Calculated properties

DFT-PBEsol gives tetragonal RbLiTeO4 (space group I-4) a volume of 18 Å3/atom.